Computed values

1. rhombohedral AlCOSc (space group R-3m, no. 166): HSE06 volume of the unit cell (hexagonal axes, 24 atoms) 277.2 Å³, volume per atom 11.55 Å³
2. iridium (Ir): PET-OMat-S (machine-learned potential) volume of the unit cell (4 atoms) 58.06 Å³
3. tetragonal Al3As2P (space group I-4m2, no. 119): GFN1-xTB (tight binding) volume of the unit cell 258.3 Å³, number of formula units Z 2
4. NaSr2O6I (space group R-3): PBEsol volume of the unit cell (hexagonal axes, 30 atoms) 405.2 Å³